Computed values

Calculations on BaTe$_{5}$ (Cmmm) with r²SCAN+rVV10 yield an interband imaginary permittivity ε″ at 3 eV of 6.7 and an interband imaginary permittivity ε″ at 5 eV of 5.2.

Calculations on Ba$_{2}$Cu$_{3}$RhSb$_{4}$ (P-4m2) with r2SCAN yield an interband imaginary permittivity ε″ at 3 eV of 9.5 and an interband imaginary permittivity ε″ at 5 eV of 8.1.

Calculations on La$_{3}$SSb$_{2}$ (Immm) with r²SCAN+rVV10 yield an interband imaginary permittivity ε″ at 3 eV of 9.7 and an interband imaginary permittivity ε″ at 5 eV of 7.3.

With r2SCAN, we obtain for Ca$_{2}$PdPt$_{3}$Si$_{4}$ (P-4m2) an interband imaginary permittivity ε″ at 3 eV of 6.6 and an interband imaginary permittivity ε″ at 5 eV of 6.2.

With r2SCAN, we obtain for GaLi$_{2}$Pt (F-43m) an interband imaginary permittivity ε″ at 3 eV of 5.0 and an interband imaginary permittivity ε″ at 5 eV of 3.9.

With r2SCAN, we obtain for Ti3CrRh2 (P4/mmm) an interband imaginary permittivity ε″ at 3 eV of 23 and an interband imaginary permittivity ε″ at 5 eV of 11.

With r2SCAN, we obtain for PtSi$_{3}$Sr$_{2}$ (P6/mmm) an interband imaginary permittivity ε″ at 3 eV of 12 and an interband imaginary permittivity ε″ at 5 eV of 5.3.

Calculations on Al$_{4}$Au$_{3}$La$_{2}$Sn (P-4m2) with r2SCAN yield an interband imaginary permittivity ε″ at 3 eV of 14 and an interband imaginary permittivity ε″ at 5 eV of 8.2.